Formula, Space group, Functional, Remark, Net magnetic moment [μB per formula unit]
MnFeCo3Ni3, P4mm, r2SCAN meta-GGA, another spin order may be lower, 13.25